[r2SCAN] monoclinic Cd3PBr2Cl in Pm: heat of formation = -0.8 eV atom⁻¹
[r2SCAN] rhombohedral La(HCO2)3 in R3m: effective mass of electrons in the (001) plane = 2.5 mₑ, electron effective mass m_e* along the c direction = 2.6 mₑ
[r²SCAN+rVV10] HgCdTe2 in I-42d: heat of formation = -0.3 eV atom⁻¹
[r²SCAN+rVV10] LiTl (100) grown on thorium mononitride (100): W_sep = 1.41 J/m^2, smallest cross-interface atomic separation = 3.30 Å, contact potential difference Φ(LiTl) − Φ(ThN) = 1.42 eV
[r2SCAN] tetragonal Fe4CoSi in P4/mmm: G-modulus = 102 GPa, modulus of elasticity in tension = 261 GPa, ν = 0.28, calculated density = 7.70 g/cm3, B = 196 GPa, universal anisotropy = 0.67
[r²SCAN+U] InAlVF6 in P312: In-site V_zz = -2.93 ×10²¹ V/m², EFG asymmetry parameter η at the In site = 0.00, absolute value of eQV_zz/h at the indium nucleus = 54.7 MHz, highest In NQR frequency = 9.12 MHz, Al-site V_zz = 0.31 ×10²¹ V/m², EFG asymmetry parameter η at the Al site = 0.00
[r2SCAN] tetragonal Fr2AmF8 in I4/mmm: effective density of states in the valence band at room temperature = 5.5e+20 cm⁻³, splitting between the top valence band and the next same-spin band = 0.00 eV, energy distance to the opposite-spin VBM = 0.11 eV
[r2SCAN] tetragonal BaMnPF in P4/nmm, for T = 600 K: κ_ph ∥ a = 4.0 W m-1 K-1, b-axis lattice thermal conductivity = 4.0 W m-1 K-1, lattice thermal conductivity along [001] = 2.2 W m-1 K-1
[r2SCAN] Y3Ag2Sn in Cmmm: reflectance at 450 nm = 43 %, reflectance at 550 nm = 49 %, reflectance at 633 nm = 48 %, reflectance at 650 nm = 48 %
[r²SCAN+rVV10] trigonal Sc2O in P-3m1: density of states within about 0.2 eV of the Fermi energy = 0.896 states/eV per atom, Fermi velocity averaged over the Fermi surface = 2.722 10⁵ m/s
[PBEsol] tetragonal Sm2ZnAl in P4/mmm, keeping the Sm2ZnIn lattice: mean nearest-neighbour distance = 3.222 Å, Al-site bond length averaged over the 14 nearest neighbours = 3.462 Å
[r2SCAN] orthorhombic Th2Ru2Tl in Cmmm: Th 6d partial density of states at the Fermi level per eV per Th atom = 0.48, Th 5f partial density of states at the Fermi level per eV per Th atom = 0.19, Ru 4d partial density of states at the Fermi level per eV per Ru atom = 0.46, Tl 6s partial density of states at the Fermi level per eV per Tl atom = 0.021, Tl 6p partial density of states at the Fermi level per eV per Tl atom = 0.73